First-principles data

Q: What does HSE06 give for monoclinic Pd<sub>3</sub>Cu<sub>2</sub>Au<sub>8</sub> (space group P2/m)?
A: The theoretical bandgap energy is 0.0 eV.